Computed values

Ca3Mg2Cu2As4 [No. 164]
functional: r²SCAN
density: 4.23 g/cm³
energy above competing phases: 10 meV/atom
cohesive energy: 3.65 eV/atom

Li3Pb2NpS6 [C2/m]
functional: r²SCAN
distance to the next valence band of its spin: 0.20 eV

Hf4AlC2P [No. 187]
functional: r²SCAN
mean interband ε2 from 800 to 2500 nm: 15

α-Al2O3 [R-3c], Ti on Al's site
functional: r²SCAN
transition level above valence band (+1/0): 3.61 eV
transition level above valence band (0/-1): 5.53 eV

TbZrVO6 [No. 5]
functional: r²SCAN
volume: 11.8 Å³/atom

melt-quenched amorphous HfSiO (atomic ratio Hf:Si:O = 16.7:16.7:66.7), Ti_Si
functional: HSE06
remark: this method failed its lab check; a learned potential made the glass
standard deviation over sites of the transition level above valence band (0/-1): 0.44 eV
standard deviation over sites of the transition level above valence band (-1/-2): 0.65 eV
standard deviation over sites of the transition level above valence band (0/-2): 0.28 eV

K4U3Se9 [No. 150]
functional: r²SCAN+rVV10
density: 5.18 g/cm³
energy above competing phases: 50 meV/atom
cohesive energy: 4.34 eV/atom

AgCo4Se8 [No. 216]
functional: r²SCAN
interband ε2 (0.5 eV): 31
interband ε2 (0.75 eV): 43
interband ε2 (1 eV): 11
interband ε2 (1.25 eV): 12
interband ε2 (1.5 eV): 13
interband ε2 (2 eV): 13

Ba3(CN2)2 [No. 71]
functional: r²SCAN
interband ε2 (0.5 eV): 18
interband ε2 (0.75 eV): 13
interband ε2 (1 eV): 9.6
interband ε2 (1.25 eV): 13
interband ε2 (1.5 eV): 9.0
interband ε2 (2 eV): 7.9

Gd2AsN [P4/mmm]
functional: PBEsol+SOC
net magnetic moment: 3.47 μB/atom

LiMg3Zn6Al2 [R3m]
functional: r²SCAN+D3(BJ)
volume: 16.0 Å³/atom

monocalcium gallate (CaGa2O4) [No. 14]
functional: r²SCAN
shear modulus: 41 GPa
Young's modulus: 105 GPa

crystalline RhW on amorphous HfO2 with 7 O/nm² between them
functional: r²SCAN
remark: a learned potential made the glass
work function of the parted electrode: 5.838 eV
unrelaxed work of separation: 2.071 J/m²

Na2SrMnV2O8 [P21/c]
functional: r²SCAN+U shifted to the HSE06 gap
refractive index at long wavelengths: 1.97
electronic permittivity: 3.87
refractive index at 589 nm: 2.03
birefringence at long wavelengths: 0.004
birefringence at 589 nm: 0.015
Abbe number: 19

strontium hafnium sulfide (SrHfS3) [No. 11]
functional: r²SCAN
distance to the next valence band: 0.14 eV

Mg3CdBeSeTe4 [No. 8]
functional: MACE-MPA-0 (machine-learned potential)
remark: without LO-TO splitting
highest zone-center phonon frequency: 462 cm-1

Hf8TeSeS2 [No. 44]
functional: r²SCAN+SOC
remark: doubtful: it includes the strain energy of another functional's geometry
formation energy: -0.92 eV/atom

Sr3PBr3 [No. 214]
functional: HSE06
theoretical band gap: 2.71 eV

LiSb2F7 [No. 62]
functional: r²SCAN+rVV10
mean on site force constant (Li): 65 N/m
mean on site force constant (Sb): 325 N/m
mean on site force constant (F): 114 N/m

C14H6Cl2CuN2O8 [No. 2]
functional: r²SCAN+rVV10
distance to the next valence band of its spin: 0.11 eV

Ca2GaGeP [P21/m]
functional: HSE06 + SOC
undoped Seebeck coefficient (best conducting, 300 K): 318 μV/K
undoped Seebeck coefficient (best conducting, 600 K): 168 μV/K
undoped Seebeck coefficient (best conducting, 900 K): 118 μV/K
undoped Seebeck coefficient (second, 300 K): -286 μV/K
undoped Seebeck coefficient (second, 600 K): -181 μV/K
undoped Seebeck coefficient (second, 900 K): -133 μV/K

fcc Au(111) on C15 LuIr2(111)
functional: r²SCAN+rVV10
work of separation: 3.76 J/m²
shortest distance across: 2.74 Å
contact potential: 1.09 eV

(NH4)2SnCl6 [Fm-3m]
functional: r²SCAN+rVV10 shifted to the HSE06 gap
onset of direct absorption at 10 per μm: 5.12 eV
direct absorption at 589 nm: 0.00 per μm
efficiency of an ideal solar cell 0.5 μm thick by direct absorption: 0.0 %

Rb3Y2NpSe6 [No. 12], 237Np Mössbauer spectroscopy
functional: r²SCAN+rVV10
isomer shift against NpAl2 (Np): 23 mm/s

La6RhP2S3 [No. 12]
functional: r²SCAN+rVV10
colour CIELAB (L*): 59
colour CIELAB (a*): -2
colour CIELAB (b*): -7
colour CIELAB (C*): 8

ScMgNb [No. 129]
functional: r²SCAN
permittivity at 633 nm (ε1): -9.3
permittivity at 633 nm (ε2): 25

Ga3AlSb4 [No. 215]
functional: HSE06
theoretical band gap: 1.03 eV

C10F4N4S4 [No. 14]
functional: r²SCAN
theoretical smallest direct gap: 1.591 eV

CaMgSbI, 2D sheet, parallel bilayer, I-on-Sb stacking
functional: HSEsol
theoretical smallest direct gap: 2.733 eV

Hf6PtSn [No. 200]
functional: r²SCAN
remark: metallic, and in good metals electrons carry most of the heat
bulk over shear modulus: 2.33
longitudinal sound speed: 3.80 km/s
transverse sound speed: 1.98 km/s
mean sound speed: 2.22 km/s
Debye temperature: 242 K
minimum lattice thermal conductivity: 0.58 W/(m K)

LiTl2IrCl6 [No. 164]
functional: r²SCAN+rVV10
hole mass (in the ab plane): 2.1 m_e
hole mass (along c): 3.4 m_e

InGaN2 [No. 122], V_N, host decomposition products as atomic reservoirs
functional: r²SCAN with HSE06 band edges
remark: further charges may be stable
formation energy with Fermi level at valence band top (charge +3): -0.36 eV
formation energy with Fermi level at valence band top (charge +2): -0.14 eV
formation energy with Fermi level at valence band top (charge +1): 0.17 eV
formation energy with Fermi level at valence band top (charge 0): 1.66 eV